Simulation summary

Formula  Space group  System  observed  Functional  Remark  Result
Sr3La3ScTe8  R-3m  -  -  r2SCAN+rVV10  -  ⟨q_Bader⟩(Sr) 1.44 e; ⟨q_Bader⟩(La) 1.64 e; ⟨q_Bader⟩(Sc) 1.69 e; ⟨q_Bader⟩(Te) -1.37 e
Ga3Zn  Cmmm  -  -  RPA@r2SCAN  doubtful: it includes the strain energy of another functional's geometry  E_f 0.1 eV atom⁻¹
LiYF4  I41/a  on the r2SCAN structure  band gap = 10.48 eV  HSE06  -  calculated minimum direct band gap 10.34 eV
ZnPb2CdO4  Imm2  at 2.5 GPa  -  revTPSS  -  calculated energy gap 1.4 eV
tausonite (TiSrO3)  -  As_O, 1 in 24  -  r2SCAN  -  net μ_spin per cell 1 μ_B; maximum atom-resolved spin moment 0.342 μ_B
In2CuPS2  I-4m2  Ni_Cu, in the growth that favours it most  -  r2SCAN with HSE06 band edges  -  formation energy in the +1 charge state with the Fermi level at the valence band maximum 0.14 eV; formation energy in the 0 charge state with the Fermi level at the valence band maximum 0.98 eV; formation energy in the -1 charge state with the Fermi level at the valence band maximum 2.66 eV
ordered Mg0.25Hg0.75Te  P-43m  free holes  -  r2SCAN + SOC  The undoped crystal's own electrons and holes change the coefficient by 10 μV/K or more up to 10¹⁸ per cm³ at 300 K, up to 10¹⁹ at 600 K and up to 10¹⁹ at 900 K, and the second set's often at heavier doping and lower temperature too. Those values, of which some even have their sign reversed, hang on the gap, and on giving electrons and holes the same relaxation time. r2SCAN usually makes a gap too narrow. HSE06 gives these bands a gap of 0.48 eV  thermopower S with 1e+18 carriers/cm³ at 300 K 398 μV/K; thermopower S with 1e+19 carriers/cm³ at 300 K 267 μV/K; thermopower S with 1e+20 carriers/cm³ at 300 K 104 μV/K; thermopower S with 1e+21 carriers/cm³ at 300 K 31 μV/K
chalcopyrite InLiTe2  I-42d  -  -  r2SCAN + SOC  -  intrinsic carrier conc. (T = 900 K) 1.6e+15 per cm³
YGdNa2O4  I-4m2  -  -  r2SCAN  -  highest spin moment in any atom-centred sphere 6.86 μ_B
MgAgP2O7  C2  -  -  r2SCAN  -  bulk modulus divided by modulus of rigidity 2.04; longitudinal acoustic velocity 6.79 km/s; shear wave velocity 3.70 km/s; average sound velocity 4.13 km/s; Debye temperature TD 546 K; theoretical minimum κL 1.6 W/(m K)
Rb2Ni(SO4)2·6H2O  P2_1/c  -  -  r2SCAN+U  -  principal EFG component Vzz at the Rb site 1.47 ×10²¹ V/m²; asymmetry parameter of the electric field gradient at Rb 0.79; absolute value of eQV_zz/h at the rubidium nucleus 4.73 MHz; maximum rubidium nuclear quadrupole resonance (NQR) frequency 2.60 MHz; principal EFG component Vzz at the Ni site -2.79 ×10²¹ V/m²; asymmetry parameter of the electric field gradient at Ni 0.40
Sc6RuGa5  Cmmm  -  -  r2SCAN  -  unscreened Drude ħω_p 2.27 eV; lowest principal unscreened plasma frequency 2.00 eV; energy of the lowest plasmon mode 14.45 eV; solar absorptivity of the opaque material 43 %; visible light transmittance of a 10 nm film 20 %; width of the hyperbolic region 0.00 eV
Sn2PaCuS5  Cmc2_1  119Sn Mössbauer effect  -  r2SCAN+rVV10  -  average isomer shift relative to CaSnO3 or SnO2 3.54 mm/s
ZnMgZr2Sc8  I4/mmm  -  -  MACE-MPA-0 (machine-learned potential)  -  elastic stiffness c44 46.81 GPa; Poisson's ratio from the Hill-averaged bulk and shear moduli 0.245; polycrystalline P-wave velocity 4.912 km/s; polycrystalline transverse sound velocity 2.853 km/s; Debye temperature from elastic constants 330.5 K
InCo3La6  P2_1/m  -  -  r2SCAN  -  principal EFG component Vzz at the In site 15.0 ×10²¹ V/m²; asymmetry parameter of the electric field gradient at In 0.34; absolute value of eQV_zz/h at the indium nucleus 281 MHz; maximum indium nuclear quadrupole resonance (NQR) frequency 46.4 MHz
Pd15ZrY4  P4/mmm  -  -  r2SCAN  -  mean atomic volume 17 Å^3/atom